Computed values

Q: What does r2SCAN+rVV10 give for K6CdBr8 [Fm-3m]?
A: The hull distance is 18 meV per atom, the cohesive energy is 3.03 eV/atom and the density is 3.02 g/cm3.

Q: What does r2SCAN+rVV10 give for HgAsP [Cm]?
A: The DOS at E_F is 0.16 per eV per atom.

Task: estimate the PBE, under hydrostatic pressure result for xenotime TbPO4.
Answer: bulk modulus 129 GPa

Q: What does r²SCAN give for WOsSi [F-43m]?
A: The shear modulus G is 96 GPa and the E is 257 GPa.

Q: What does r2SCAN+rVV10 give for NiSi2S5 [Pnma]?
A: The calculated direct band gap is 1.23 eV.

Q: What does r²SCAN give for NaLaCdF6 [P3]?
A: The shortest Na–F distance is 2.29 angstrom, the shortest Cd–F distance is 2.30 angstrom and the shortest La–F distance is 2.40 angstrom.

Task: estimate the r²SCAN result for Fe3GaSi2 [P-3m1].
Answer: density 7.66 g/cm3, energy relative to competing phases 105 meV per atom, cohesive energy 4.48 eV/atom and DOS at E_F 0.37 per eV per atom

Q: What does r2SCAN with spin–orbit coupling give for W2Co3Si Laves phase?
A: The net spin magnetization is 0.12 T.

Task: estimate the r2SCAN+rVV10 result for C7H4N2F2 [P-1].
Answer: shear modulus G 5.2 GPa, E 13.9 GPa, Poisson ratio 0.33, density 1.64 g/cm3, incompressibility K 12.7 GPa and universal anisotropy index A^U 8.0

Task: estimate the r²SCAN result for CaPtZnGa2 [Imm2].
Answer: bulk modulus 81 GPa

Task: estimate the HSE06 result for CsC4O3N2H4I [P-1].
Answer: ion-clamped dielectric constant 2.58, refractive index n 1.61, Δn 0.167, optical reflectivity at photon energies below E_g 0.054 and electronic polarizability 19.5 Å³ per formula unit

Task: estimate the r2SCAN+rVV10 result for C12H8Hg2I4N6 [P-1].
Answer: hull distance 293 meV per atom, cohesive energy 4.54 eV/atom, density 3.88 g/cm3 and formation energy per atom including spin-orbit coupling 0.064 eV/atom

Task: estimate the r²SCAN result for La2RhZn7 [P-4m2].
Answer: mean atoms-in-molecules (AIM) charge on La 1.51 e, mean atoms-in-molecules (AIM) charge on Rh -0.95 e and mean atoms-in-molecules (AIM) charge on Zn -0.30 e

Q: What does r²SCAN give for Ba2TaO3N [Immm]?
A: The bulk modulus is 123 GPa.

Q: What does PBEsol give for BaCaAg2P2 [P-3m1]?
A: The lowest q = 0 optical phonon frequency ν_opt (minus sign if imaginary) is 71.13 cm-1.

Task: estimate the r²SCAN result for TmBi2O4Br [P4/mmm] (calculated at 600 K).
Answer: grain-interior phonon thermal conductivity parallel to a at 100 nm grain size 3.5 W/(m K), grain-interior phonon thermal conductivity parallel to b at 100 nm grain size 3.5 W/(m K) and single-grain lattice thermal conductivity κ_l (c axis, 100 nm grain) 0.59 W/(m K)

Q: What does r²SCAN give for Ta hopping between interstitial positions in ordered zinc-blende Si0.5Ge0.5 [F-43m] (neutral, unpaired electrons: 1) (remark: If the spin changes on the way, to 3 unpaired electrons, the barrier in r2SCAN could be as low as 2.05 eV; If the spin changes on the way, to 3 unpaired electrons, the barrier in HSE06 could be as low as 2.01 eV)?
A: The E_mig for 3D diffusion is 2.21 eV.

Q: What does r2SCAN with HSE06 band edges give for a Fe vacancy (V_Fe) in FeAl3 [P4_2/mnm]?
A: The (0/−) charge transition level above the VBM is 0.35 eV and the (0/−) charge transition level below the CBM is 0.31 eV.

Task: estimate the r2SCAN+rVV10 with HSE06 band edges result for Nb substituting for Ti (Nb_Ti) in 1T-TiS2 [P-3m1] (optimal growth conditions for forming the defect).
Answer: energy of defect formation with the Fermi level at the gap centre 0.29 eV

Task: estimate the r²SCAN result for the (110) face of AcOsGe3 [Pm-3n].
Answer: γ_surf 1.01 J/m²

Task: estimate the MACE-MPA-0+D3(BJ) (machine-learned potential) result for MgHgZn2Se4 [P3m1].
Answer: lowest q = 0 optical phonon frequency ν_opt (minus sign if imaginary) 23.10 cm-1

Task: estimate the r²SCAN result for ReRuRhGe [F-43m].
Answer: lowest q = 0 optical phonon frequency ν_opt (minus sign if imaginary) -158.0 cm-1

Q: What does r2SCAN with spin–orbit coupling give for electrons in the conduction band of ZnSeO3 [Pnma]?
A: The (PF/τ)_max (300 K) is 15 ×10¹⁰ W/(m K² s), the (PF/τ)_max (600 K) is 41 ×10¹⁰ W/(m K² s) and the (PF/τ)_max (900 K) is 61 ×10¹⁰ W/(m K² s).

Q: What does r²SCAN give for KCaF3 [Pm-3m]?
A: The electron DOS mass m_de is 0.57 m_e, the N_c at 300 K is 1.1e+19 per cm³, the energy offset of the second conduction band from the first is 2.65 eV, the m_h* is 5.0 m_e, the density-of-states mass m_d* for holes is 17 m_e and the effective density of states in the valence band at 300 K is 1.8e+21 per cm³.